Calculated properties

- InPd6Mn5 (P2/m): r2SCAN energy above the ground-state hull 32 meV atom⁻¹, cohesive energy E_c 4.11 eV atom⁻¹, total density of states (TDOS) at E_F 0.43 per eV per atom, unrenormalised electronic heat capacity coefficient 12.1 mJ/(mol K²), crystallographic density D_x 9.32 g cm⁻³